Calculations on In3IrZr12 (space group P4/mmm) with r²SCAN yield an interband ε2 (0.5 eV) of 102, an interband ε2 (0.75 eV) of 67, an interband ε2 (1 eV) of 51, an interband ε2 (1.25 eV) of 38, an interband ε2 (1.5 eV) of 29 and an interband ε2 (2 eV) of 23.